Calculated properties

1. α-PdCl2: r²SCAN density 4.01 g/cm³, energy above competing phases 31 meV/atom, cohesive energy 2.87 eV/atom [experiment: density 4 g/cm³ (rhombic); PdCl2 (phase not stated): cohesive energy 2.83 eV per atom (heats of formation)]
2. monoclinic Pb3WO6 (space group C2, No. 5): r²SCAN density 9.26 g/cm³, cohesive energy 5.04 eV/atom
3. rhombohedral Bi2HgTe4 (space group R-3m, No. 166): optB88-vdW density 7.97 g/cm³, states at Fermi level 0.04 per eV per atom
4. rhombohedral Ca4VO5 (space group R-3m, No. 166): r2SCAN+U+rVV10 density 3.79 g/cm³, energy above competing phases 16 meV/atom
5. orthorhombic Li2Gd3Mg13Ru2 (space group Pmmm, No. 47): r²SCAN density 3.80 g/cm³, energy above competing phases 83 meV/atom, cohesive energy 2.53 eV/atom, states at Fermi level 0.44 per eV per atom
6. rhombohedral Sc7Cl12 (space group R3, No. 146): r²SCAN density 2.82 g/cm³, energy above competing phases 14 meV/atom, cohesive energy 4.40 eV/atom
7. Mg(BH4)2 (space group P42nm): r²SCAN density 0.95 g/cm³, energy above competing phases 31 meV/atom, cohesive energy 3.20 eV/atom [experiment: density 0.987 g/cm³ (δ)]
8. orthorhombic Ba3Ir7Zn4In4 (space group Cmmm, No. 65): r²SCAN density 11.22 g/cm³, cohesive energy 4.23 eV/atom, states at Fermi level 0.51 per eV per atom